Calculated properties

With HSE, we obtain for rhombohedral Mg3S2Se (R3m, No. 160) a computed E_g (direct) of 3.827 eV. Calculations on a missing O atom (v_O) in tetragonal ordered Sr0.5Ca0.5O (I41/amd, No. 141) (in the growth that favours it most) with r²SCAN with HSE06 band edges (remark: further charges may be stable) yield a defect formation enthalpy with the Fermi energy at midgap of -0.40 eV. With r²SCAN+rVV10, we obtain for rhombohedral LiCmTe2 (R-3m, No. 166) a splitting between the top valence band and the next same-spin band of 0.00 eV. Calculations on rhombohedral MgInB2O6 (R-3, No. 148) with HSE yield a highest O on-site moment magnitude within atom-centered spheres of 0.12 μB. Calculations on HfZrO4 (P21/c) with HSE yield a computed smallest direct band-gap energy E_g,dir of 5.39 eV. With r²SCAN+rVV10, we obtain for GaSiS (R-3m) a sliding barrier ΔE_slide of 1.70 meV Å⁻². With BEEF-vdW, we obtain for tetragonal GaInCu2Pt4 (P4/mmm, No. 123) (on the lattice of Pt4Ag2InGa) a density of states within about 0.4 eV of the Fermi energy of 0.351 states/eV per atom. Calculations on monoclinic Ac4N2Te2S (C2/m, No. 12) with r²SCAN yield a r2SCAN-calculated gap in the absence of spin-orbit effects of 1.12 eV. Calculations on orthorhombic VNbB4 (Immm, No. 71) with r²SCAN yield a volume-normalised absorption cross-section of a small spherical particle in water over 400–700 nm of 20 μm²/μm³ and a volume-normalised absorption cross-section of a small spherical particle in water over 700–1350 nm of 3.1 μm²/μm³. With r²SCAN and r²SCAN+rVV10, we obtain for hexagonal indium monotelluride (P-6m2, No. 187) a maximum Pockels coefficient r_max of 3.71 pm/V, a largest EO figure of merit n³r of 96.2 pm/V and a largest n³r divided by the dielectric constant along the field of 8.19 pm/V. Calculations on La2ScNiIr2Sn3 (Amm2) with r²SCAN yield a d_NN(Ni–Sn) of 2.67 Å, a d_NN(Ir–Sn) of 2.73 Å, a d_NN(Sc–Ir) of 2.81 Å and a d_NN(La–Ni) of 3.12 Å. With MEAM (force field), we obtain for B19 PtV (Pmma, No. 51) (+1.6% uniaxial strain along [010], other dimensions held) a strain energy E_s of 7.733 meV per atom and a tension-positive uniaxial stress of 11.91 GPa.